Ge3SeS2 [P2_1/m, #11], As_Ge center, Wyck. 2e, frac. coords [0.34, 0.25, 0.83] | r2SCAN+rVV10 with HSE06 band edges (remark: further charges may be stable) | zero-phonon transition energy for hole capture by the q = -1 defect 0.59 eV | relaxation energy for hole capture in charge state -1 0.30 eV | mean energy of the phonons coupled to hole capture by a centre of charge -1 20 meV | lower bound on the Huang–Rhys factor S for hole capture in charge state -1 15.1 | classical hole capture barrier (q = -1) 0.07 eV
alpha-LaB3O6, La_i center | r2SCAN with HSE06 band edges | zero-phonon transition energy for hole capture by the q = +2 defect 4.22 eV | relaxation energy for hole capture in charge state +2 0.99 eV | mean energy of the phonons coupled to hole capture by a centre of charge +2 66 meV | lower bound on the Huang–Rhys factor S for hole capture in charge state +2 15.1 | classical hole capture barrier (q = +2) 2.62 eV | luminescence band maximum for radiative capture of a hole by the defect with charge +2 3.23 eV